DFT results

crystal; symmetry; theory; remark; result
Co15Ni2Sn; P4/nmm; r2SCAN; -; "unit cell volume 406.1 Å³; number of formula units Z 2"
RbCeMnS3; Cmcm; r2SCAN+rVV10; -; "unit cell volume 661.4 Å³; number of atoms in the cell 24"
bismuthinite (Bi2S3); -; RPBE; it relaxed far from the starting structure; unit cell volume (20 atoms) 703.6 Å³
La2Ce2H9; I4/mmm, #139; r2SCAN; -; unit cell volume (Z = 2) 349.7 Å³
tetragonal NiZn; -; PBE; -; "unit cell volume (2 atoms) 24.20 Å³; volume per atom 12.10 Å³"
fcc Ti; -; PBE; -; "unit cell volume 69.11 Å³; number of atoms in the cell 4; volume per atom 17.28 Å³"
HfTaNb; I4mm, #107; r2SCAN; -; unit cell volume (Z = 2) 116.6 Å³
ordered Ta0.5Nb0.5; Cmmm, #65; optB86b-vdW; -; "unit cell volume 71.54 Å³; number of atoms in the cell 4"